Crystal  Space group  Theory  Remark  Result
K2PdH6  Fm-3m, no. 225  MS1  -  volume of the unit cell (36 atoms) 550.5 Å³
marcasite FeS2  Pnnm  PET-MAD-S 1.6 (machine-learned potential)  -  volume of the unit cell 80.79 Å³; number of atoms in the cell 6
Nb6PdAu  Pm-3, no. 200  PBEsol  -  volume of the unit cell 136.7 Å³; number of atoms in the cell 8
AgBi2S3Cl  P2_1/m, no. 11  r2SCAN+rVV10  -  volume of the unit cell (14 atoms) 323.8 Å³
CaLaO(BO3)  P-62m  r²SCAN  -  volume of the unit cell (21 atoms) 285.4 Å³; volume per atom 13.59 Å³
TiCrCN  P4/mmm, no. 123  LAK  not the ground state  volume of the unit cell 39.32 Å³; number of formula units Z 1
AlAg3  Pm-3m  PBE  -  volume of the unit cell 68.55 Å³; number of formula units Z 1
Ca3In2O6  I4/mmm, no. 139  r²SCAN  -  volume of the unit cell 320.6 Å³; number of formula units Z 2
Ag5Sn  C2/m  PET-OMAD-S (machine-learned potential)  -  volume of the unit cell (Z = 2) 211.8 Å³; volume per atom 17.65 Å³
V3Cu11Sb2  P4mm, no. 99  r²SCAN  -  volume of the unit cell 210.1 Å³; number of formula units Z 1; volume per atom 13.13 Å³
LiHfS2  R-3m, no. 166  r2SCAN+rVV10  -  volume of the unit cell (hexagonal axes) 204.2 Å³; number of atoms in the cell 12
HfTaN2  I4_1/amd, no. 141  SevenNet-0 (machine-learned potential)  -  volume of the unit cell (Z = 4) 180.1 Å³
CaCd2AsBi  P3m1  PBEsol  -  volume of the unit cell (5 atoms) 132.3 Å³
Na2PdP2O7  C2/c, no. 15  r²SCAN  -  volume of the unit cell (Z = 4) 620.2 Å³
LaMgCu  P-62m  r²SCAN  -  volume of the unit cell (9 atoms) 215.0 Å³
Zr4ZnO2  Cmcm, no. 63  r²SCAN  -  volume of the unit cell 432.9 Å³; number of formula units Z 4
Ti4GeN2  Cmcm, no. 63  PET-OMat-S (machine-learned potential)  -  volume of the unit cell 349.7 Å³; number of atoms in the cell 28
ScZr3O4  Pm-3m, no. 221  r²SCAN  -  volume of the unit cell 93.92 Å³; number of atoms in the cell 8; volume per atom 11.74 Å³
Ca2In3Ge2  Cmmm, no. 65  r²SCAN  -  volume of the unit cell 354.5 Å³; number of formula units Z 2
Ru3AlGe2  Cmmm, no. 65  r²SCAN  -  volume of the unit cell 160.9 Å³; number of atoms in the cell 12; volume per atom 13.41 Å³
KMnCl3  Pm-3m, no. 221  r2SCAN+U  -  volume of the unit cell (5 atoms) 126.9 Å³
KSrZrNbO6  P42/mmc  MACE-MPA-0 (machine-learned potential)  -  volume of the unit cell 282.1 Å³; number of formula units Z 2
Au  Fm-3m  PBEsol  -  volume of the unit cell (4 atoms) 68.06 Å³; volume per atom 17.02 Å³
SnPbGeTe3  Cc, no. 9  SevenNet-l3i5 (machine-learned potential)  -  volume of the unit cell 779.6 Å³; number of formula units Z 4